Computed values

CsSrVO4 (P212121) was studied in r2SCAN, where its net moment per formula unit equals 0.01 μB.

Within r2SCAN, Cu1 Nb1 Si1 (Pnma, orthorhombic) is found to have a net moment per formula unit of 0.00 μB.

Within r2SCAN, PdAu3Sb4 (P-3m1) is found to have a net moment per formula unit of 0.00 μB.

Within r2SCAN, Re2 Ta2 V1 (I4/mmm, tetragonal) is found to have a net moment per formula unit of 0.00 μB.

As1 Be4 Gd1 Hg15 Se19 (P1, triclinic) was studied in r2SCAN+rVV10 (remark: the magnetic order is undecided), where its net moment per formula unit equals 7.00 μB.

Within r2SCAN, Fe1 S2 Tl1 (Ima2, orthorhombic) is found to have a net moment per formula unit of 0.00 μB.

LaMn3Co9B6 (R3m) was studied in r2SCAN, where its net moment per formula unit equals 5.69 μB.

Sc2GeSiO2 (P-4m2) was studied in r2SCAN, where its net moment per formula unit equals 0.00 μB.

Cr1 Sb1 Te1 (Pmn21, orthorhombic) was studied in r2SCAN+rVV10, where its net moment per formula unit equals 3.01 μB.

Within r2SCAN, CuNi (P-6m2) (remark: doubtful) is found to have a net moment per formula unit of 0.44 μB.

Within PBE+U, Cd4 Ni1 O5 (R-3m, rhombohedral) (remark: other calculations of this phase find no net moment) is found to have a net moment per formula unit of 1.99 μB.

Ag1 Ca1 La1 S2 Se1 (Pnma, orthorhombic) was studied in r2SCAN, where its net moment per formula unit equals 0.00 μB.